Simulation summary

| formula | space group | case | functional | remark | result |
|---|---|---|---|---|---|
| Al5As3S3 | Pmm2 | S vacancy, site 2h at 0.5 0.34 0.27 | r2SCAN with HSE06 band edges | - | (2+/0) thermodynamic transition level above the valence band edge 0.76 eV; (2+/0) thermodynamic transition level below the conduction band edge 1.54 eV; (0/−) thermodynamic transition level above the valence band edge 1.65 eV; (0/−) thermodynamic transition level below the conduction band edge 0.65 eV; (−/2−) thermodynamic transition level above the valence band edge 2.15 eV; (−/2−) thermodynamic transition level below the conduction band edge 0.16 eV |
| Bi$_2$In$_4$S$_9$ | P-3c1 | Sn$_{In}$ defect, 4d site at (1/3, 2/3, 0.02) | hybrid DFT (HSE06) | further charges may be stable | (+/−) thermodynamic transition level above the valence band edge 1.41 eV; (+/−) thermodynamic transition level below the conduction band edge 0.54 eV |
| AgCuGa$_2$Se$_4$ | I-4 | Si$_{Ga}$ defect, Wyckoff site 2b, x = 0, y = 0, z = 0.5 | hybrid DFT (HSE06) | - | (+/0) thermodynamic transition level above the valence band edge 1.30 eV; (+/0) thermodynamic transition level below the conduction band edge 0.01 eV |
| hexagonal BN | - | Sb$_{B}$ defect | hybrid DFT (HSE06) | - | (2+/+) thermodynamic transition level above the valence band edge 0.36 eV; (2+/+) thermodynamic transition level below the conduction band edge 5.15 eV; (+/0) thermodynamic transition level above the valence band edge 0.68 eV; (+/0) thermodynamic transition level below the conduction band edge 4.84 eV; (0/2−) thermodynamic transition level above the valence band edge 4.86 eV; (0/2−) thermodynamic transition level below the conduction band edge 0.66 eV |
| CuGa$_2$AsTe$_2$ | I-4m2 | Mg$_{Ga}$ defect | r2SCAN+rVV10 with HSE06 band edges | - | (0/−) thermodynamic transition level above the valence band edge 0.03 eV; (0/−) thermodynamic transition level below the conduction band edge 0.91 eV |
| wurtzite InAs | P6$_3$mc | Mg$_{In}$ defect | hybrid DFT (HSE06) | - | (0/−) thermodynamic transition level above the valence band edge 0.04 eV; (0/−) thermodynamic transition level below the conduction band edge 0.43 eV |
| Gd2S3-type Y$_2$O$_3$ | Pnma | O$_{i}$ defect | DD-RSH-CAM | further charges may be stable | (0/2−) thermodynamic transition level above the valence band edge 2.41 eV; (0/2−) thermodynamic transition level below the conduction band edge 2.97 eV |
| ZrSiO$_4$ | I4$_1$/amd | (Al$_{Si}$–F$_{O}$) defect complex | PBE0 | - | (+/0) thermodynamic transition level above the valence band edge 0.58 eV; (0/−) thermodynamic transition level above the valence band edge 6.51 eV |
| AgHg$_2$BS$_4$ | Pmn2$_1$ | Hg$_{Ag}$ defect | r2SCAN with HSE06 band edges | - | (+/−) thermodynamic transition level above the valence band edge 1.50 eV; (+/−) thermodynamic transition level below the conduction band edge 0.14 eV |
| V$_2$WO$_8$ | Cm | H$_{i}$ defect | DD-RSH-CAM | further charges may be stable | (+/0) thermodynamic transition level above the valence band edge 2.38 eV; (+/0) thermodynamic transition level below the conduction band edge 1.37 eV |
| CdAlSbS | R3m | V$_{Al}$ defect | hybrid DFT (HSE06) | further charges may be stable | (+/−) thermodynamic transition level above the valence band edge 0.37 eV; (+/−) thermodynamic transition level below the conduction band edge 0.68 eV; (−/2−) thermodynamic transition level above the valence band edge 0.94 eV; (−/2−) thermodynamic transition level below the conduction band edge 0.10 eV |
| Zr$_2$ON$_2$ | P1 | F$_{O}$ defect, Wyckoff position 1a (0.02, 0.75, 0.03) | hybrid DFT (HSE06) | - | (+/0) thermodynamic transition level above the valence band edge 2.64 eV; (+/0) thermodynamic transition level below the conduction band edge 0.01 eV |
| Al$_2$MoO$_6$ | P4$_2$/mnm | Mg$_{Al}$ defect | hybrid DFT (HSE06) | further charges may be stable | (0/−) thermodynamic transition level above the valence band edge 0.35 eV; (0/−) thermodynamic transition level below the conduction band edge 1.86 eV |
| ilmenite-type MgGeO$_3$ | - | Fe$_{Mg}$ defect | hybrid DFT (HSE06) | - | (2+/+) thermodynamic transition level above the valence band edge 0.17 eV; (2+/+) thermodynamic transition level below the conduction band edge 5.77 eV; (+/0) thermodynamic transition level above the valence band edge 3.08 eV; (+/0) thermodynamic transition level below the conduction band edge 2.86 eV |
| Zn$_2$TaN$_3$ | Cmc2$_1$ | N$_{i}$ defect | r2SCAN with HSE06 band edges | - | (−/3−) thermodynamic transition level above the valence band edge 3.35 eV; (−/3−) thermodynamic transition level below the conduction band edge 0.15 eV |
| a-O$_{60}$La$_{40}$ | - | Li$_{i}$ defect, mean value for the sites sampled | hybrid DFT (HSE06) | this method failed its lab check; a learned potential made the glass | (+/0) thermodynamic transition level above the valence band edge 4.11 eV; (+/0) thermodynamic transition level below the conduction band edge 0.64 eV |
| MgHg$_2$S$_3$ | Cmc2$_1$ | V$_{S}$ defect, Wyckoff site 8b, x = 0.16, y = 0.33, z = 0.88 | hybrid DFT (HSE06) | - | (2+/0) thermodynamic transition level above the valence band edge 1.19 eV; (2+/0) thermodynamic transition level below the conduction band edge 0.56 eV |
| Cu$_{2}$GaAlO$_{4}$ | P-3m1, no. 164 | Ho-for-Cu substitution | r2SCAN with HSE06 band edges | further charges may be stable; 4f levels left out | (2+/+) thermodynamic transition level above the valence band edge 2.49 eV; (2+/+) thermodynamic transition level below the conduction band edge 0.40 eV; (+/0) thermodynamic transition level above the valence band edge 2.55 eV; (+/0) thermodynamic transition level below the conduction band edge 0.34 eV |
| V$_2$O$_3$(SeO$_4$)$_2$ | C2/c | H$_{i}$ defect | hybrid DFT (HSE06) | - | (+/0) thermodynamic transition level above the valence band edge 2.20 eV; (+/0) thermodynamic transition level below the conduction band edge 1.54 eV |
| Te$_2$SO$_7$ | Pmn2$_1$ | C$_{O}$ defect, Wyckoff position 2a (0, 0.36, 0.22) | hybrid DFT (HSE06) | The perfect crystal gains by a distortion that a defect or a carrier set off in another calculation, so it is probably unstable at 0 K, and these numbers are for the undistorted form | (2+/0) thermodynamic transition level above the valence band edge 2.09 eV; (2+/0) thermodynamic transition level below the conduction band edge 2.36 eV; (0/−) thermodynamic transition level above the valence band edge 2.28 eV; (0/−) thermodynamic transition level below the conduction band edge 2.17 eV; (−/2−) thermodynamic transition level above the valence band edge 2.42 eV; (−/2−) thermodynamic transition level below the conduction band edge 2.03 eV |
| Ga$_5$As$_3$Se$_3$ | Pmm2 | V$_{As}$ defect | hybrid DFT (HSE06) | further charges may be stable | (+/−) thermodynamic transition level above the valence band edge 0.63 eV; (+/−) thermodynamic transition level below the conduction band edge 0.84 eV; (−/2−) thermodynamic transition level above the valence band edge 1.39 eV; (−/2−) thermodynamic transition level below the conduction band edge 0.08 eV |
| BiSb3Se6 | P21/m | Sb vacancy, site 2e at 0.59 0.25 0.64 | r2SCAN+rVV10 with HSE06 band edges | - | (+/3−) thermodynamic transition level above the valence band edge 0.17 eV; (+/3−) thermodynamic transition level below the conduction band edge 0.65 eV |
| double perovskite Ba$_2$ScTaO$_6$ | - | Ta$_{Sc}$ defect | r2SCAN with HSE06 band edges | - | (2+/+) thermodynamic transition level above the valence band edge 4.45 eV; (2+/+) thermodynamic transition level below the conduction band edge 0.21 eV |
| ZnInGaO$_4$ | R3m | Sn$_{Ga}$ defect | hybrid DFT (HSE06) | further charges may be stable | (+/0) thermodynamic transition level above the valence band edge 3.00 eV; (+/0) thermodynamic transition level below the conduction band edge 0.03 eV |